Calculated properties

We ran PET-OMat-S (machine-learned potential) on Fe2PtNi (Cmmm) and found that its conventional cell volume (Z = 2) is 101.7 Å³. We ran HSE06 hybrid DFT on Ca2MnO3 (Immm) and found that its conventional cell volume is 153.6 Å³ and its number of atoms in the cell is 12. We ran DFT (PBE) on TaSi5C5Sn (Cm) and found that its conventional cell volume (Z = 2) is 315.3 Å³. When MgTiCuZn (F-43m) is calculated with OFR2, the conventional cell volume (16 atoms) is 237.0 Å³. When ZnO (Pm-3n) is calculated with DFT (PBE), the conventional cell volume (Z = 6) is 181.7 Å³. We ran HSE06 hybrid DFT on MnWV4 (F-43m) and found that its conventional cell volume (24 atoms) is 335.4 Å³. We ran r²SCAN+U on Sr3Fe2W2O12 (P-4) and found that its conventional cell volume is 240.3 Å³ and its number of atoms in the cell is 19. We ran HSE06 hybrid DFT on RbSrRhF6 (P312) and found that its conventional cell volume is 157.1 Å³ and its number of formula units Z is 1.